Within a dielectric-dependent hybrid with spin–orbit coupling, the PbTi₀.₅Ge₀.₅O₃–CaHf₀.₂₅Sn₀.₇₅O₃ heterointerface, (001) orientation, at the in-plane lattice constant of LSAT is found to have a hole barrier from the first layer into the second of 1.60 eV, a calculated first layer's gap of 3.31 eV and a calculated second layer's gap of 6.00 eV.